Computed values

With r2SCAN+rVV10, we obtain for SnGe<sub>2</sub>As<sub>3</sub> (space group C2/m) a nearest-neighbour Ge–As distance of 2.46 Å, a Ge–Ge nearest-neighbor distance of 2.46 Å and a nearest-neighbour Sn–As distance of 2.61 Å.
Calculations on BaAu<sub>4</sub>Ga<sub>2</sub>Al (space group R-3m) with r2SCAN meta-GGA yield a nearest-neighbour Au–Ga distance of 2.59 Å, a nearest-neighbour Au–Al distance of 2.60 Å and a nearest-neighbour Ba–Au distance of 3.45 Å.
With r2SCAN meta-GGA, we obtain for Sr<sub>6</sub>RhAu<sub>2</sub> (space group P2<sub>1</sub>/c) a nearest-neighbour Sr–Rh distance of 2.88 Å and a nearest-neighbour Sr–Au distance of 3.16 Å.
With r2SCAN+U, we obtain for Fe<sub>2</sub>P<sub>2</sub>O<sub>7</sub> (iron(II) diphosphate) (space group P2<sub>1</sub>/c) a nearest-neighbour P–O distance of 1.52 Å and a nearest-neighbour Fe–O distance of 2.02 Å.
With r2SCAN meta-GGA, we obtain for LaPt<sub>2</sub>Ga<sub>2</sub> (space group P4/nmm) a nearest-neighbour Pt–Ga distance of 2.49 Å and a nearest-neighbour La–Pt distance of 3.31 Å.
With r2SCAN meta-GGA, we obtain for Ta<sub>5</sub>Nb<sub>2</sub>Mn (space group Pbam) a nearest-neighbour Ta–Mn distance of 2.80 Å and a nearest-neighbour Ta–Nb distance of 2.82 Å.
Calculations on Mg<sub>4</sub>Rh<sub>2</sub>PtAu (space group R-3m) with r2SCAN meta-GGA yield a nearest-neighbour Mg–Pt distance of 2.66 Å, a nearest-neighbour Mg–Rh distance of 2.68 Å and a nearest-neighbour Mg–Au distance of 2.73 Å.
With r2SCAN+rVV10, we obtain for Na<sub>3</sub>SrEu<sub>2</sub>Bi<sub>3</sub> (space group Amm2) a nearest-neighbour Na–Bi distance of 3.13 Å, a nearest-neighbour Eu–Bi distance of 3.43 Å and a nearest-neighbour Sr–Bi distance of 3.50 Å.